DFT results

Calculations on TaTi3 (I4/mmm, No. 139) with DFT (LDA) yield a volume of the unit cell of 130.2 Å³, a number of atoms in the cell of 8 and a volume per atom of 16.28 Å³.

With SCAN+rVV10, we obtain for V8Ir (I4/mmm, No. 139) a volume of the unit cell (18 atoms) of 234.5 Å³.

With DFT-PBEsol, we obtain for Tl2PbSnTe4 (C2/m, No. 12) a volume of the unit cell (Z = 2) of 506.3 Å³.

With DFT-r2SCAN, we obtain for FeBe2 (Fd-3m, No. 227) a volume of the unit cell (Z = 8) of 207.8 Å³.

With r2SCAN+rVV10, we obtain for CaCd2P2 (P-3m1, No. 164) a volume of the unit cell (Z = 1) of 110.3 Å³.

Calculations on La2Ir2Al (C2/c, No. 15) with DFT-r2SCAN yield a volume of the unit cell of 447.4 Å³ and a number of formula units Z of 4.

Calculations on InScN2 (Pmc21) with DFT-r2SCAN yield a volume of the unit cell of 120.1 Å³, a number of formula units Z of 2 and a volume per atom of 15.01 Å³.

Calculations on purple plague (AuAl2) (Fm-3m, No. 225) with DFT (LDA) yield a volume of the unit cell of 212.7 Å³ and a number of atoms in the cell of 12.

With N12, we obtain for lead hafnate (C2/m, No. 12) a volume of the unit cell (Z = 4) of 297.9 Å³.

Calculations on Ti3GeO8 (Pm, No. 6) with DFT-r2SCAN yield a volume of the unit cell of 185.1 Å³, a number of formula units Z of 1 and a volume per atom of 15.43 Å³.

Calculations on zinc selenocyanate (P212121, No. 19) with DFT-r2SCAN yield a volume of the unit cell of 667.8 Å³, a number of atoms in the cell of 28 and a volume per atom of 23.85 Å³.

With DFT-r2SCAN, we obtain for lanthanum titanium trioxide (I4/mcm, No. 140) a volume of the unit cell of 243.8 Å³ and a number of formula units Z of 4.

Calculations on MgNi2Al (P63/mmc, No. 194) with DFT (LDA) yield a volume of the unit cell (Z = 2) of 105.8 Å³ and a volume per atom of 13.22 Å³.

Calculations on Cu2Au (Cmcm, No. 63) with r2SCAN+SOC yield a volume of the unit cell of 162.2 Å³ and a number of formula units Z of 4.

Calculations on Na2Li2SnO4 (C2/m) with DFT (LDA) yield a volume of the unit cell of 208.0 Å³, a number of formula units Z of 2 and a volume per atom of 11.55 Å³.

Calculations on Mg2InHf3Ir6 (Immm) with DFT-r2SCAN yield a volume of the unit cell (24 atoms) of 391.8 Å³ and a volume per atom of 16.33 Å³.

Calculations on LaIrGa (P63/mmc) with DFT-r2SCAN yield a volume of the unit cell of 134.0 Å³, a number of formula units Z of 2 and a volume per atom of 22.34 Å³.

With PET-OMat-S (machine-learned potential), we obtain for BaCd2Sb2 (P-3m1, No. 164) a volume of the unit cell of 168.3 Å³, a number of formula units Z of 1 and a volume per atom of 33.66 Å³.

With DFT-r2SCAN, we obtain for In2CS (P-4m2, No. 115) a volume of the unit cell of 83.10 Å³, a number of formula units Z of 1 and a volume per atom of 20.78 Å³.

Calculations on GaHfSbO6 (Pca21, No. 29) with r2SCAN+rVV10 yield a volume of the unit cell (36 atoms) of 388.1 Å³.

Calculations on Rb2HgZnF6 (Fm-3m, No. 225) with BEEF-vdW yield a volume of the unit cell of 702.6 Å³ and a number of atoms in the cell of 40.

Calculations on Tl4MnPu3O12 (Im-3m, No. 229) with DFT-r2SCAN yield a volume of the unit cell of 608.8 Å³ and a number of formula units Z of 2.

With DFT-PBEsol, we obtain for rock-salt lithium hydride a volume of the unit cell of 62.71 Å³ and a number of atoms in the cell of 8.

Calculations on SnSi2O6 (C222, No. 21) with DFT-PBE yield a volume of the unit cell (Z = 2) of 297.7 Å³.

Calculations on Na3Pt2 (R-3c, No. 167) with DFT-r2SCAN yield a volume of the unit cell (hexagonal axes, 30 atoms) of 630.3 Å³ and a volume per atom of 21.01 Å³.

With DFT-PBEsol, we obtain for NaBa2Cu3S5 (C2/m) a volume of the unit cell (44 atoms) of 900.7 Å³.

Calculations on Zr2Ni (I4/mcm, No. 140) with EAM (force field) yield a volume of the unit cell of 213.4 Å³, a number of atoms in the cell of 12 and a volume per atom of 17.78 Å³.

Calculations on tin monoselenide (P4/nmm, No. 129) with r2SCAN+rVV10 yield a volume of the unit cell (4 atoms) of 111.5 Å³.

Calculations on Al3B2N5 (R3m, No. 160) with DFT (LDA) yield a volume of the unit cell (hexagonal axes) of 255.3 Å³, a number of formula units Z of 3 and a volume per atom of 8.509 Å³.

Calculations on ZrAg6Al (P4/mmm, No. 123) with DFT-r2SCAN yield a volume of the unit cell of 142.8 Å³, a number of atoms in the cell of 8 and a volume per atom of 17.85 Å³.

With DFT-PBEsol, we obtain for EuIn2Si2 (P4mm) a volume of the unit cell (5 atoms) of 136.4 Å³.

Calculations on C5SiN8 (R-3m, No. 166) with DFT-PBEsol yield a volume of the unit cell (hexagonal axes, Z = 3) of 283.0 Å³ and a volume per atom of 6.737 Å³.